First-principles data

Within r2SCAN+rVV10, cubic La$_3$CaAs$_4$ in Pm$\bar{3}$m is found to have an ε′(633 nm) of 4.7 and an imaginary dielectric function ε$_2$(633 nm) of 5.4. monoclinic Ir$_2$La$_4$S in C2/m was studied in r²SCAN, where its ε′(633 nm) equals 3.7 and its imaginary dielectric function ε$_2$(633 nm) equals 6.8. trigonal AuNb₂Te₄ (gold niobium telluride) in P3m1 was studied in r2SCAN+rVV10, where its ε′(633 nm) equals 18 and its imaginary dielectric function ε$_2$(633 nm) equals 12. Within r²SCAN, C15 ZrMo2 in Fd-3m is found to have an ε′(633 nm) of 0.14 and an imaginary dielectric function ε$_2$(633 nm) of 41. Within r²SCAN, orthorhombic Ru$_2$NiNb$_3$ in Cmmm is found to have an ε′(633 nm) of 6.3 and an imaginary dielectric function ε$_2$(633 nm) of 30. Within r²SCAN, orthorhombic Pd$_5$Ba$_2$Ge$_4$ in Fmmm is found to have an ε′(633 nm) of -0.56 and an imaginary dielectric function ε$_2$(633 nm) of 9.5. hexagonal Ni$_3$MgSi$_2$ in P6/mmm was studied in r²SCAN, where its ε′(633 nm) equals -5.4 and its imaginary dielectric function ε$_2$(633 nm) equals 22. Within r²SCAN, hexagonal AlCo$_4$Y in P$\bar{6}$m2 is found to have an ε′(633 nm) of -8.2 and an imaginary dielectric function ε$_2$(633 nm) of 19.